First-principles data

Formula  Symmetry  Functional  Absorption of a small sphere in water (400 to 700 nm) [μm²/μm³]  Absorption of a small sphere in water (700 to 1350 nm) [μm²/μm³]
monoclinic Sr3CuAg  C2/m  r2SCAN  55  7.0
BaNiCuGe2  I-4m2  r2SCAN  25  6.7
hexagonal La3CuAu2In3  P-62m  r2SCAN  19  4.7
CoZn  P4/nmm  r2SCAN  16  4.6
hexagonal ScAuSi  P-62m  r2SCAN  11  4.4
orthorhombic Ni8Si2P  Immm  r2SCAN  20  4.6
tetragonal CoRuSe2  P-4m2  r²SCAN+rVV10  15  3.7
rhombohedral LaIr2PdAl4  R-3m  r2SCAN  21  5.7
orthorhombic Zr2Ti  Pnma  r2SCAN  13  3.7
L21 Ru2NbAl  -  r2SCAN  4.5  1.4
hexagonal EuPdP  P63/mmc  r2SCAN  28  6.6
hexagonal Sr5Al6  P-6m2  r2SCAN  20  6.9
rhombohedral Ti  R-3m  r2SCAN  13  4.2
V2CrPtN  P4/mmm  r2SCAN  13  4.2
orthorhombic Pt2B  Pnnm  r2SCAN  13  7.4
tetragonal ScMg2Bi  P4/mmm  r2SCAN  17  7.3
monoclinic Ag2Hg2I3  C2/m  r²SCAN+rVV10  7.5  9.4
hexagonal Sc3IrGa3Ge2  P-62m  r2SCAN  8.5  3.2
hexagonal YMg14Ga  P-6m2  r2SCAN  9.4  1.9
tetragonal Y2Pt4CuP3  P-4m2  r2SCAN  16  8.2
Ca2CuTaO6  P21/m  r2SCAN  16  6.7
AgGa5  P4/mmm  r2SCAN  2.7  0.85
rhombohedral Pd2PtBi2  R-3m  r2SCAN  17  4.0
monoclinic Na8AuHg2  C2/m  r2SCAN  53  5.3